Calculated properties

| Compound | Symmetry | System | Functional | Result |
|---|---|---|---|---|
| CoNiO₃ | No. 148 | - | r2SCAN | cell volume per atom 8.7 Å3/atom |
| TbPS₄ | No. 142 | - | r2SCAN | electron effective mass m* 1.80 mₑ |
| CrMoP₂ | No. 194 | - | r2SCAN | DOS at E_F 0.31 per eV per atom |
| NaBa4Sb3O12 | Im-3m | N on O's site, site 12d at 0.25 0 0.5 | r²SCAN with HSE06 band edges | ZPL energy for hole capture by the -1 charge state 2.00 eV; relaxation energy E_rel (hole capture, initial charge -1) 1.02 eV; average vibrational quantum for hole capture by a center of charge -1 42 meV; lower limit on the Huang–Rhys factor for hole capture by a center of charge -1 24.5; classical activation energy for non-radiative capture of a hole by the defect with charge -1 0.24 eV; free-to-bound emission peak (radiative hole capture, initial q = -1) 0.99 eV |